| Formula | Space group | Functional | Remark | Result |
|---|---|---|---|---|
| orthorhombic ScSbSe<sub>3</sub> | Fddd | r2SCAN+rVV10 | - | net magnetisation per formula unit 0.00 μB |
| orthorhombic Pt<sub>2</sub>Fe<sub>5</sub>Os | Cmmm | WC | another spin order may be lower | magnetic moment 12.35 μB/formula unit |
| orthorhombic Ga<sub>12</sub>Zn<sub>5</sub>O<sub>2</sub>N<sub>14</sub> | Imm2 | DFT (r2SCAN) | - | net moment 0.00 μB/formula unit |
| Sc2Hf2ZrGe3 | Cmcm | DFT (r2SCAN) | - | net moment per formula unit 0.00 μB |
| monoclinic Ga<sub>4</sub>SiO<sub>8</sub> | C2/m | DFT (r2SCAN) | - | total magnetic moment 0.00 μB per formula unit |
| rhombohedral Co<sub>3</sub>Fe<sub>2</sub>Mn<sub>2</sub> | R3m | DFT (r2SCAN) | another spin order may be lower | magnetic moment 18.77 μB per formula unit |
| Cr2IrN | P-3m1 | DFT (r2SCAN) | - | net moment 0.00 μB/formula unit |
| rhombohedral AlSiCN | R3m | DFT (r2SCAN) | - | total moment μ<sub>tot</sub> 0.00 μB per formula unit |
| spinel Co<sub>3</sub>Se<sub>4</sub> | - | PW91 | doubtful | net moment per formula unit 0.16 μB |
| LuTa2O5N | C2 | DFT-PBE | - | total moment μ<sub>tot</sub> 0.00 μB per formula unit |
| orthorhombic NbTiSrRbO<sub>6</sub> | Pmn2<sub>1</sub> | DFT (r2SCAN) | - | magnetic moment per formula unit 0.00 μB |
| triclinic Ti<sub>3</sub>Pb<sub>2</sub>Rb<sub>4</sub>O<sub>7</sub> | P-1 | DFT (r2SCAN) | - | magnetic moment per formula unit 0.00 μB |
| Tl2SiCl6 | Fm-3m | r2SCAN+rVV10 | - | magnetic moment 0.00 μB/formula unit |
| orthorhombic Nb<sub>2</sub>MgCu<sub>4</sub>Te<sub>8</sub> | C222 | DFT (r2SCAN) | - | total magnetic moment 0.00 μB/formula unit |
| triclinic Ta<sub>4</sub>Co<sub>3</sub>Se<sub>12</sub> | P-1 | r2SCAN+rVV10 | - | net moment 1.00 μB/formula unit |
| ZrAl12 | R-3 | DFT (r2SCAN) | - | magnetic moment 0.00 μB per formula unit |
| orthorhombic VNpB<sub>4</sub> | Cmmm | DFT (r2SCAN) | - | net magnetisation per formula unit 2.89 μB |
| Y4Cu4W7O29(SeO3) | P1 | hybrid DFT (HSE06) | the magnetic order is undecided | total spin moment 2.00 μB per formula unit |
| tetragonal Ni<sub>2</sub>MnV | I4/mmm | r2SCAN+rVV10 | doubtful; other calculations of this phase find no net moment | net moment per formula unit 2.43 μB |
| NaBiCl4 | P-1 | DFT (r2SCAN) | - | magnetic moment per formula unit 0.00 μB |
| orthorhombic ZrMnAgO<sub>4</sub> | Imma | PBE+U | - | net magnetic moment 0.00 μB per formula unit |
| orthorhombic Ag<sub>4</sub>NiRh | Pmmm | optB86b-vdW | - | net moment 0.48 μB/formula unit |
| hexagonal AlZnBa<sub>2</sub>Ge<sub>2</sub> | P-6m2 | DFT-PBE | - | magnetic moment 0.00 μB/formula unit |
| CdSc2S4 | Fd-3m | DFT (r2SCAN) | - | net moment per formula unit 0.00 μB |
| orthorhombic CdYCsSe<sub>3</sub> | Cmcm | DFT (r2SCAN) | - | magnetic moment 0.00 μB/formula unit |
| tetragonal Cu<sub>2</sub>SeS | P-4m2 | DFT (r2SCAN) | - | magnetic moment 0.00 μB/formula unit |
| monoclinic HfCrRbF<sub>7</sub> | C2/m | r2SCAN+U | the magnetic order is undecided | magnetic moment per formula unit 0.00 μB |
| alpha-Hf<sub>2</sub>O<sub>9</sub>P<sub>2</sub> | - | DFT (r2SCAN) | - | magnetic moment 0.00 μB per formula unit |
| orthorhombic Cu<sub>12</sub>Sb<sub>3</sub>AsS<sub>16</sub> | Amm2 | DFT (r2SCAN) | - | total spin moment per formula unit 0.00 μB |
| rhombohedral Ti<sub>3</sub>La<sub>4</sub>O<sub>12</sub> | R-3 | DFT-PBEsol | - | total spin moment 0.00 μB/formula unit |
| tetragonal Pd<sub>2</sub>BaP | P4/nmm | DFT (r2SCAN) | - | magnetic moment 0.00 μB per formula unit |
| tetragonal Sn<sub>2</sub>Zr<sub>3</sub> | P4/mbm | DFT (r2SCAN) | - | magnetic moment 0.00 μB/formula unit |